At the PBEsol level, KHgS [#12] shows a volume of the unit cell of 329.9 Å³ and a number of atoms in the cell of 12.
According to r2SCAN, RbNiMn2O6 [Cm] has a volume of the unit cell of 283.2 Å³ and a number of atoms in the cell of 20.
According to r2SCAN, Ba2CaH6 [#147] has a volume of the unit cell (9 atoms) of 150.2 Å³ and a volume per atom of 16.69 Å³.
According to LAK, BaCu2Al [#166] has a volume of the unit cell (hexagonal axes, 12 atoms) of 286.8 Å³.
According to r2SCAN, Na4B2O5 [#15] has a volume of the unit cell (44 atoms) of 491.9 Å³.
At the PBEsol level, MgGa2SiN4 [#121] shows a volume of the unit cell of 175.6 Å³ and a number of formula units Z of 2.
At the HSE06 level, PdIn2 [#225] shows a volume of the unit cell (Z = 4) of 262.4 Å³ and a volume per atom of 21.87 Å³.
According to MACE-MPA-0 (machine-learned potential), Cu5Al2Si [#139] has a volume of the unit cell (Z = 2) of 202.1 Å³ and a volume per atom of 12.63 Å³.